Calculated properties

tetragonal Ba2Al2P2O (#139) / DFT (PBEsol) / unit cell volume (Z = 2) 330.4 Å³ / volume per atom 23.60 Å³
orthorhombic Pt2IrAg (#47) / DFT (PBEsol) / unit cell volume (4 atoms) 60.36 Å³ / volume per atom 15.09 Å³
tetragonal lithium boronitride (#141) / DFT (r2SCAN) / unit cell volume (Z = 8) 443.0 Å³ / volume per atom 9.230 Å³
monoclinic Co2Cu2As (#3) / DFT (PBE) / unit cell volume (10 atoms) 128.6 Å³
trigonal ZnHgSeTe (#156) / DFT (r2SCAN) / unit cell volume 116.0 Å³ / number of formula units Z 1
trigonal TlAgZn14S16 (#156) / r2SCANh / unit cell volume 649.3 Å³ / number of formula units Z 1
tetragonal CrCu3As2 (#115) / hybrid DFT (HSE06) / unit cell volume 90.16 Å³ / number of formula units Z 1
tetragonal CsRh4Pd6Zn4As4 (#123) / r2SCAN+rVV10 / unit cell volume 324.3 Å³ / number of atoms in the cell 19
tetragonal Sc5PdAl4 (#123) / PET-OMat-S (machine-learned potential) / unit cell volume (Z = 1) 191.1 Å³ / volume per atom 19.11 Å³
Cs2Ag2TiTe4 (P42/mcm) / DFT (PBEsol) / unit cell volume (18 atoms) 615.9 Å³ / volume per atom 34.22 Å³
scheelite-type scandium orthovanadate (#88) / hybrid DFT (HSE06) / unit cell volume 249.1 Å³ / number of atoms in the cell 24
KMnSbO4 (P4/nmm) / r2SCAN+U / unit cell volume 193.1 Å³ / number of atoms in the cell 14 / volume per atom 13.79 Å³
tetragonal silver mercuric iodide (#121) / DFT (r2SCAN) / unit cell volume (Z = 2) 539.0 Å³
BaCu2GeS4 (P3121) / PET-OMat-S (machine-learned potential) / unit cell volume 529.9 Å³ / number of formula units Z 3 / volume per atom 22.08 Å³
rock-salt hafnium(III) nitride (#225) / DFT (PBEsol) / unit cell volume 90.94 Å³ / number of atoms in the cell 8
monoclinic Rb6InAlO6 (#8) / SevenNet-l3i5 (machine-learned potential) / unit cell volume 612.2 Å³ / number of atoms in the cell 28
Ge2SiC (P3m1) / DFT (r2SCAN) / unit cell volume (4 atoms) 66.02 Å³
Zn2SnSiO6 (R3) / MACE-MPA-0 (machine-learned potential) / unit cell volume (hexagonal axes) 319.2 Å³ / number of formula units Z 3 / volume per atom 10.64 Å³
rhombohedral LaAgO2 (#166) / DFT (r2SCAN) / unit cell volume (hexagonal axes, 12 atoms) 233.3 Å³ / volume per atom 19.44 Å³
orthorhombic HfSn2GeO8 (#65) / DFT (r2SCAN) / unit cell volume 275.9 Å³ / number of atoms in the cell 24 / volume per atom 11.50 Å³
Ga2BPAs2 (Imm2) / hybrid DFT (HSE06) / unit cell volume (Z = 2) 222.4 Å³ / volume per atom 18.53 Å³
hexagonal SrMgGa4 (#187) / hybrid DFT (HSE06) / unit cell volume (Z = 1) 128.6 Å³ / volume per atom 21.43 Å³
monoclinic MoSn2Se6 (#12) / r2SCAN+rVV10 / unit cell volume 452.4 Å³ / number of formula units Z 2
cubic NiHg (#221) / DFT (PBE) / unit cell volume 31.22 Å³ / number of atoms in the cell 2
covellite CuS (P63/mmc) / vdW-DF3-opt2 / unit cell volume 202.8 Å³ / number of atoms in the cell 12
tetragonal PrAu2Al2 (#129) / SevenNet-l3i5 (machine-learned potential) / unit cell volume (Z = 2) 208.4 Å³
orthorhombic MnFe2O3(OH)3 (#31) / r2SCAN+U / unit cell volume (Z = 2) 201.1 Å³
half-Heusler LuPtSb (F-43m) / DFT (PBEsol) / unit cell volume (12 atoms) 268.9 Å³
half-Heusler TiPtGe / DFT (r2SCAN) / unit cell volume 210.4 Å³ / number of formula units Z 4 / volume per atom 17.53 Å³
rhombohedral YZn3P3 (#160) / DFT (r2SCAN) / unit cell volume (hexagonal axes, 21 atoms) 404.5 Å³
monoclinic LuHf2Ta4N8 (#10) / DFT (r2SCAN) / unit cell volume (Z = 1) 177.6 Å³ / volume per atom 11.84 Å³
tetragonal Ti5Mo4Ru (#123) / DFT (PBEsol) / unit cell volume 150.3 Å³ / number of atoms in the cell 10 / volume per atom 15.03 Å³